Calculated properties

[r2SCAN+rVV10] Pd4SnSb12 (Im-3, #204): nearest-neighbour Pd–Sb distance = 2.69 Å, nearest-neighbour Sn–Sb distance = 3.54 Å
[r²SCAN] Fe4Rh3 (I4/mmm, #139): minimum Fe–Fe interatomic distance = 2.53 Å, nearest-neighbour Fe–Rh distance = 2.53 Å
[r²SCAN] CaCu2Sn (P63/mmc): nearest-neighbour Cu–Sn distance = 2.59 Å, nearest-neighbour Ca–Cu distance = 2.99 Å
[r2SCAN+rVV10] Rb2K5O2Br3 (I4/mmm, #139): nearest-neighbour K–O distance = 2.57 Å, nearest-neighbour Rb–O distance = 2.65 Å, nearest-neighbour K–Br distance = 3.49 Å
[r²SCAN] V2Co3Ru (Cmmm, #65): nearest-neighbour V–Co distance = 2.52 Å, nearest-neighbour Co–Ru distance = 2.54 Å
[r²SCAN] Zr4NiCu (Cmmm, #65): nearest-neighbour Zr–Cu distance = 2.82 Å, nearest-neighbour Zr–Ni distance = 2.82 Å
[r²SCAN] ScCu9In2 (R-3m, #166): minimum Cu–Cu interatomic distance = 2.45 Å, nearest-neighbour Cu–In distance = 2.81 Å, nearest-neighbour Sc–Cu distance = 2.85 Å
[r2SCAN+rVV10] LiCuIn2Te4 (I-4, #82): nearest-neighbour Cu–Te distance = 2.58 Å, nearest-neighbour Li–Te distance = 2.71 Å, nearest-neighbour In–Te distance = 2.80 Å